Computed values

| Crystal | Symmetry | System | Theory | Result |
|---|---|---|---|---|
| CeS3 | Cmcm, #63 | - | r²SCAN+rVV10 | mean Bader atomic volume of cerium 17.8 Å³; mean Bader atomic volume of sulfur 27.1 Å³ |
| Al2CaGe2 | P-3m1, #164 | Al hopping between interstitial positions, path: the easiest that leads in all three directions | r²SCAN on a learned potential's paths | migration barrier E_m for 3D percolation 2.57 eV |
| Fe2BiBa3O8 | P-3m1, #164 | - | r²SCAN+U | volume 16.7 Å^3/atom |
| InGeGaTe3 | P3m1, #156 | V_Te^{0} defect (next to 3 Ga and 3 In), 24-atom simulation cell | r²SCAN | DOS within ~0.4 eV of E_F 0.361 states/eV per atom |
| BaLa2IrO8 | P2/m, #10 | for T = 600 K | r²SCAN | κ_L 1.7 W/(m K); monoisotopic lattice thermal conductivity 1.7 W/(m K); phonon thermal conductivity κ_ph in grains of size 100 nm 1.5 W/(m K); lattice thermal diffusivity (D_lat) 0.60 mm²/s; heat capacity at constant volume (C_v) 2.85 MJ/(m³ K); mode-heat-capacity-weighted average anharmonic linewidth as a percentage of frequency 6.4 |
| Zn3Pt2Ba | Cmcm, #63 | - | r²SCAN | number of 5p electrons per barium atom in filled states 6.0; centroid of the occupied Ba 5p PDOS (E_F = 0) -13.93 eV; number of 5d electrons per platinum atom in filled states 9.4; centroid of the occupied Pt 5d PDOS (E_F = 0) -3.35 eV; number of 3d electrons per zinc atom in filled states 10; centroid of the occupied Zn 3d PDOS (E_F = 0) -7.41 eV |
| PuCeCl6 | P-6, #174 | - | r²SCAN+U | nearest-neighbour bond length d(Pu–Cl) 2.91 Å; nearest-neighbour bond length d(Ce–Cl) 2.92 Å |
| Ni5Y2C3 | P4/mbm, #127 | - | r²SCAN | average interband dielectric loss factor ε″ over the 800–2500 nm band 33 |
| AuSb2 | Pnnm, #58 | at the lattice parameters of PdSb2 | r²SCAN | lowest zone-center optical phonon frequency (negative if imaginary) 41.05 cm-1 |
| La2Rh6B | Fm-3m | - | r²SCAN | modulus of rigidity (G) 60 GPa; modulus of elasticity in tension 160 GPa |
| Al2Ga3In3P8 | R3m, #160 | - | GGA-PBEsol | lowest zone-center optical phonon frequency (negative if imaginary) 32.10 cm-1; mean phonon thermal conductivity κ_ph at a temperature of 300 K 23.68 W/(m K); phonon thermal conductivity κ_ph in the plane normal to c at 300 K 28.07 W/(m K); c-axis component of the lattice thermal conductivity tensor at 300 K 14.88 W/(m K); average lattice thermal conductivity of the isotopically pure crystal at 300 K 24.03 W/(m K) |
| ScInGa2N4 | C2/m | - | r²SCAN | lowest zone-center optical phonon frequency (negative if imaginary) 123.8 cm-1; mean phonon thermal conductivity κ_ph at a temperature of 300 K 7.420 W/(m K); average lattice thermal conductivity of the isotopically pure crystal at 300 K 7.439 W/(m K) |